Nb4Mn6NiBe in P-3m1 / DFT-r2SCAN / magnetic moment: 0.00 μB per formula unit
Si2Sb3 in Cmce / r²SCAN+rVV10 / net magnetic moment per f.u.: 0.00 μB
Fe-Pt-Ni compound FePtNi2 in P4mm / vdW-DF (remark: another spin order may be lower) / net magnetisation: 4.31 μB per formula unit
strontium thorium scandium silicide (SrThSc2Si2) in P4/nmm / DFT-r2SCAN (remark: the magnetic order is undecided) / net magnetic moment: 0.00 μB/formula unit
MgMnCl4 in R-3m / r²SCAN+U+rVV10 (remark: the magnetic order is undecided) / net magnetisation: 5.00 μB per formula unit
YbBrF in P4/nmm / DFT-PBE / net magnetic moment: 0.00 μB/formula unit
GdCsSeS in P2/m / DFT-HSE06 (remark: another spin order may be lower) / magnetic moment per formula unit: 7.0 μB
δ-Ni3Nb / DFT-PBE / net moment per formula unit: 0.00 μB
Ca2ThHfO6 in P21/c / DFT-r2SCAN / net magnetic moment: 0.00 μB per formula unit
GeSb3O6 in P21 / DFT-r2SCAN / total spin moment: 0.00 μB/formula unit
Tb-Rh-Sn compound Tb2Rh3Sn5 in Ibam / DFT-PBEsol (remark: 4f moments left out) / total spin moment: 0.00 μB per formula unit
Pb4Al2AgZr8N4 in Pmm2 / DFT-r2SCAN / magnetic moment: 0.00 μB/formula unit